Calculated properties

compound	symmetry	method	result
AuVTe₄	#12	r2SCAN+rVV10	calculated E_gap with SO coupling 0.00 eV
TiRu₇O₁₆	#71	HSE	minimum electron effective mass m*_e,min over all directions 0.38 m_0; m_e* (heaviest direction) 15 m_0; m_e* (DOS) 1.3 m_0; effective density of states for electrons at T = 300 K 3.9e+19 per cm³; effective mass of holes 1.4 m_0; smallest principal hole effective mass 0.96 m_0